DFT (r2SCAN) predicts that orthorhombic Fe₆RhPd (space group Cmmm, No. 65) has an absorptive part of the interband relative permittivity at 0.5 eV of 76, an absorptive part of the interband relative permittivity at 0.75 eV of 57, an absorptive part of the interband relative permittivity at 1 eV of 34, an absorptive part of the interband relative permittivity at 1.25 eV of 29, an absorptive part of the interband relative permittivity at 1.5 eV of 23 and an absorptive part of the interband relative permittivity at 2 eV of 19.
DFT (r2SCAN) gives rhombohedral Ca₂Mg₃Pd (space group R3̄m, No. 166) an absorptive part of the interband relative permittivity at 3 eV of 4.0 and an absorptive part of the interband relative permittivity at 5 eV of 2.7.
DFT (r2SCAN) predicts that orthorhombic SrAg₁₀Ga₂ (space group Fmmm, No. 69) has an absorptive part of the interband relative permittivity at 0.5 eV of 108, an absorptive part of the interband relative permittivity at 0.75 eV of 78, an absorptive part of the interband relative permittivity at 1 eV of 52, an absorptive part of the interband relative permittivity at 1.25 eV of 28, an absorptive part of the interband relative permittivity at 1.5 eV of 22 and an absorptive part of the interband relative permittivity at 2 eV of 9.7.
DFT (r2SCAN) predicts that cubic La₁₂Ni₆Bi (space group Im3̄, No. 204) has an absorptive part of the interband relative permittivity at 0.5 eV of 75, an absorptive part of the interband relative permittivity at 0.75 eV of 53, an absorptive part of the interband relative permittivity at 1 eV of 42, an absorptive part of the interband relative permittivity at 1.25 eV of 33, an absorptive part of the interband relative permittivity at 1.5 eV of 24 and an absorptive part of the interband relative permittivity at 2 eV of 16.
DFT (r2SCAN) predicts that tetragonal RhPt₄ (space group I4/m, No. 87) has an absorptive part of the interband relative permittivity at 3 eV of 12 and an absorptive part of the interband relative permittivity at 5 eV of 4.4.
DFT (r2SCAN) predicts that W5SiB2 (space group I4/mcm) has an absorptive part of the interband relative permittivity at 3 eV of 12 and an absorptive part of the interband relative permittivity at 5 eV of 12.
DFT (r2SCAN) predicts that tetragonal SrLa₄Pd₄ (space group I4/m, No. 87) has an absorptive part of the interband relative permittivity at 0.5 eV of 53, an absorptive part of the interband relative permittivity at 0.75 eV of 32, an absorptive part of the interband relative permittivity at 1 eV of 31, an absorptive part of the interband relative permittivity at 1.25 eV of 33, an absorptive part of the interband relative permittivity at 1.5 eV of 22 and an absorptive part of the interband relative permittivity at 2 eV of 9.2.
DFT (r2SCAN) predicts that tetragonal FeRuP (space group P4/nmm, No. 129) has an absorptive part of the interband relative permittivity at 0.5 eV of 21, an absorptive part of the interband relative permittivity at 0.75 eV of 37, an absorptive part of the interband relative permittivity at 1 eV of 38, an absorptive part of the interband relative permittivity at 1.25 eV of 38, an absorptive part of the interband relative permittivity at 1.5 eV of 33 and an absorptive part of the interband relative permittivity at 2 eV of 30.
DFT (r2SCAN) predicts that monoclinic MgCu₃Zn₉ (space group C2/m, No. 12) has an absorptive part of the interband relative permittivity at 3 eV of 11 and an absorptive part of the interband relative permittivity at 5 eV of 3.6.
DFT (r2SCAN) predicts that monoclinic Sc₄AsSe₂S (space group P2/m, No. 10) has an absorptive part of the interband relative permittivity at 0.5 eV of 24, an absorptive part of the interband relative permittivity at 0.75 eV of 9.9, an absorptive part of the interband relative permittivity at 1 eV of 16, an absorptive part of the interband relative permittivity at 1.25 eV of 10, an absorptive part of the interband relative permittivity at 1.5 eV of 5.9 and an absorptive part of the interband relative permittivity at 2 eV of 3.5.
DFT (r2SCAN) gives cubic CaPdZn₄ (space group F4̄3m, No. 216) an absorptive part of the interband relative permittivity at 0.5 eV of 0.00, an absorptive part of the interband relative permittivity at 0.75 eV of 0.01, an absorptive part of the interband relative permittivity at 1 eV of 8.2, an absorptive part of the interband relative permittivity at 1.25 eV of 58, an absorptive part of the interband relative permittivity at 1.5 eV of 62 and an absorptive part of the interband relative permittivity at 2 eV of 37.
DFT (r2SCAN) predicts that monoclinic Ta₂W₅Mo₅ (space group C2/m, No. 12) has an absorptive part of the interband relative permittivity at 0.5 eV of 47, an absorptive part of the interband relative permittivity at 0.75 eV of 29, an absorptive part of the interband relative permittivity at 1 eV of 33, an absorptive part of the interband relative permittivity at 1.25 eV of 32, an absorptive part of the interband relative permittivity at 1.5 eV of 30 and an absorptive part of the interband relative permittivity at 2 eV of 26.
DFT (r2SCAN) predicts that orthorhombic Sr₃MgPt₃ (space group Cmcm, No. 63) has an absorptive part of the interband relative permittivity at 0.5 eV of 45, an absorptive part of the interband relative permittivity at 0.75 eV of 34, an absorptive part of the interband relative permittivity at 1 eV of 31, an absorptive part of the interband relative permittivity at 1.25 eV of 19, an absorptive part of the interband relative permittivity at 1.5 eV of 13 and an absorptive part of the interband relative permittivity at 2 eV of 9.4.
DFT (r2SCAN) gives LaRh6GeSi3 (space group P-6m2) an absorptive part of the interband relative permittivity at 3 eV of 15 and an absorptive part of the interband relative permittivity at 5 eV of 8.6.
DFT (r2SCAN) gives tetragonal La₂Pd₄Zn₃Al (space group P4̄m2, No. 115) an absorptive part of the interband relative permittivity at 3 eV of 7.5 and an absorptive part of the interband relative permittivity at 5 eV of 4.5.
DFT (r2SCAN) predicts that cubic MnCoPdAl (space group F4̄3m, No. 216) has an absorptive part of the interband relative permittivity at 3 eV of 12 and an absorptive part of the interband relative permittivity at 5 eV of 6.2.